* Sc3Mg2In (space group P-3m1): r2SCAN with the coupling to phonons r2SCAN Sommerfeld coefficient 15.28 mJ/(mol K²)
* SrNiN (space group P42/mmc): r2SCAN with the coupling to phonons r2SCAN Sommerfeld coefficient 3.13 mJ/(mol K²)
* PdAu2 (space group I4/mmm): r2SCAN with the coupling to phonons r2SCAN Sommerfeld coefficient 3.13 mJ/(mol K²)
* orthorhombic LaRu2CP (space group Cmcm, no. 63): r2SCAN with the coupling to phonons r2SCAN Sommerfeld coefficient 4.89 mJ/(mol K²)
* orthorhombic KTa2S4 (space group Pmm2, no. 25): r2SCAN with the coupling to phonons r2SCAN Sommerfeld coefficient 8.18 mJ/(mol K²)
* tetragonal RbNb4O5F (space group P4/mmm, no. 123): r2SCAN with the coupling to phonons r2SCAN Sommerfeld coefficient 5.65 mJ/(mol K²)
* orthorhombic TiCuP (space group Pnma, no. 62): r2SCAN with the coupling to phonons r2SCAN Sommerfeld coefficient 1.60 mJ/(mol K²)
* orthorhombic La3Mg2Ag3Cd (space group Amm2, no. 38): r2SCAN with the coupling to phonons r2SCAN Sommerfeld coefficient 38.03 mJ/(mol K²)
* hexagonal Y3Al2Si4 (space group P-6m2, no. 187): r2SCAN with the coupling to phonons r2SCAN Sommerfeld coefficient 15.48 mJ/(mol K²)